First-principles data

BaGaSbS₄ (P2₁/m, #11) by r²SCAN+rVV10 (remark: has imaginary modes) => most imaginary phonon frequency -29 cm-1, highest phonon frequency 419 cm-1, highest longitudinal phonon frequency at gamma 419 cm-1